Simulation summary

| compound | symmetry | method | remark | result | measured |
|---|---|---|---|---|---|
| MnPd7 | Fm-3m | r²SCAN | - | density 11.12 g/cm³; energy above competing phases -1 meV/atom; cohesive energy 4.18 eV/atom | - |
| YbYO4 | Cm | GGA-PBEsol | - | density 7.368 g/cm³; mean distance to the nearest neighbour 1.965 Å; lattice constant a 6.709 Å; lattice constant b 3.643 Å; lattice constant c 6.045 Å; β of the conventional cell 96.13 ° | - |
| MnCo8 | I4/mmm | r²SCAN+rVV10 | - | density 8.83 g/cm³; cohesive energy 4.80 eV/atom; states at Fermi level 0.57 per eV per atom | - |
| MnB4 | Pnnm | r²SCAN | - | density 4.53 g/cm³; energy above competing phases -34 meV/atom; cohesive energy 5.83 eV/atom; states at Fermi level 0.05 per eV per atom | MnB4 (monoclinic): density 4.45 g/cm³ (theoretical density from lattice) |
| glassy Sb–Te–S (5 at.% Sb, 22 at.% Te and 73 at.% S) | - | r²SCAN+rVV10 | a learned potential made the glass | density 3.344 g/cm³; Young's modulus 14.161 GPa; mean coordination 2.147; mean bond length 2.322 Å; formation energy 0.092 eV/atom | - |
| BaSn2AsN | C2/m | r²SCAN | - | density 5.44 g/cm³; energy above competing phases 199 meV/atom; cohesive energy 3.61 eV/atom; states at Fermi level 0.16 per eV per atom | - |
| Mn3Pd | P63/mmc | r²SCAN | - | density 7.68 g/cm³; energy above competing phases 19 meV/atom; cohesive energy 3.70 eV/atom; states at Fermi level 0.52 per eV per atom | - |
| Sr2Ca3PbS6 | C2/m | r²SCAN+rVV10 | - | density 3.87 g/cm³; energy above competing phases 18 meV/atom; cohesive energy 4.84 eV/atom | - |
| Y4MgCu | F-43m | r²SCAN | - | density 4.43 g/cm³ | - |
| amorphous Ge22Te78 oxide | - | r²SCAN+rVV10 | a learned potential made the glass | density 5.320 g/cm³; Young's modulus 48.380 GPa; mean coordination of the cations 4.175; mean bond length 1.922 Å; formation energy -1.221 eV/atom | - |
| CuMoO3 | P-1 | r²SCAN | - | density 5.16 g/cm³; energy above competing phases 41 meV/atom; cohesive energy 5.23 eV/atom; states at Fermi level 0.13 per eV per atom | - |
| FeGa3 | P42/mnm | r²SCAN | - | density 7.08 g/cm³; energy above competing phases -18 meV/atom; cohesive energy 3.40 eV/atom | - |